Simulation summary

Formula, Space group, Functional, HSE06 electronic dielectric constant
CsF3Zn, P6_3/mmc, "HSE06, on the structure from r²SCAN", 2.45